DFT results

With r2SCAN+rVV10, we obtain for orthorhombic Ga2Ca5As6 (Pbam) a unit cell volume of 612.0 Å³ and a number of atoms in the cell of 26.